Calculations on SrNpN3 (C2/m, monoclinic) with r²SCAN yield a valence-band separation E_v1 − E_v2 of 0.31 eV. With r2SCAN+rVV10, we obtain for C24H20I2N4O10 (P-1, triclinic) a valence-band separation E_v1 − E_v2 of 0.73 eV. Calculations on AlPO4 (I-4, tetragonal) with r²SCAN yield a valence-band separation E_v1 − E_v2 of 0.00 eV. Calculations on Cs2Rb2P2O7 (C2/m) with r²SCAN yield a valence-band separation E_v1 − E_v2 of 0.00 eV. Calculations on C11H8Cl4N3ORe (P-1, triclinic) with r2SCAN+rVV10 yield a valence-band separation E_v1 − E_v2 of 0.00 eV. With r²SCAN, we obtain for Mg2(AsO4)F (Cc) a valence-band separation E_v1 − E_v2 of 0.00 eV. Calculations on Bi3TaO7 (C222_1, orthorhombic) with r²SCAN yield a valence-band separation E_v1 − E_v2 of 0.00 eV. With r2SCAN+rVV10, we obtain for Ba4BiAsI2 (P2/m, monoclinic) a valence-band separation E_v1 − E_v2 of 0.18 eV. With r2SCAN+rVV10, we obtain for Cs2BaSnO4 (I-4) a valence-band separation E_v1 − E_v2 of 0.00 eV. Calculations on Sr4GeSi (R-3m) with r²SCAN yield a valence-band separation E_v1 − E_v2 of 0.00 eV. Calculations on BaGa2Si2O8 (P2_1/c, monoclinic) with r²SCAN yield a valence-band separation E_v1 − E_v2 of 0.00 eV. With r²SCAN, we obtain for Na2SnSiO4(CO3) (P2_1/m, monoclinic) a valence-band separation E_v1 − E_v2 of 0.00 eV. With r²SCAN, we obtain for Na8GeSi6O18 (R-3m, rhombohedral) a valence-band separation E_v1 − E_v2 of 0.00 eV. Calculations on RaBrF (P4/nmm, tetragonal) with r2SCAN+rVV10 yield a valence-band separation E_v1 − E_v2 of 0.00 eV. With r²SCAN, we obtain for Th2O(PO4)2 (Cmce, orthorhombic) a valence-band separation E_v1 − E_v2 of 0.00 eV. With r2SCAN+rVV10, we obtain for NbOIBrCl (C2) a valence-band separation E_v1 − E_v2 of 0.03 eV. With r²SCAN, we obtain for La2O2Se (P-3m1, trigonal) a valence-band separation E_v1 − E_v2 of 0.00 eV. Calculations on HgInGaTe4 (I-4, tetragonal) with r2SCAN+rVV10 yield a valence-band separation E_v1 − E_v2 of 0.00 eV. With r²SCAN, we obtain for K2Zr(PO4)2 (P-3, trigonal) a valence-band separation E_v1 − E_v2 of 0.00 eV. Calculations on CaCu2O4 (Pbcm) with r²SCAN yield a valence-band separation E_v1 − E_v2 of 0.00 eV. With r2SCAN+rVV10, we obtain for MgSe (P4_2/mnm, tetragonal) a valence-band separation E_v1 − E_v2 of 0.04 eV. With r²SCAN, we obtain for CsC2AsH6Se2 (C2/c, monoclinic) a valence-band separation E_v1 − E_v2 of 0.04 eV. Calculations on C26H16N2S2 (P-1, triclinic) with r2SCAN+rVV10 yield a valence-band separation E_v1 − E_v2 of 0.75 eV. Calculations on C18H15AlCl3P (P-1, triclinic) with r2SCAN+rVV10 yield a valence-band separation E_v1 − E_v2 of 0.00 eV.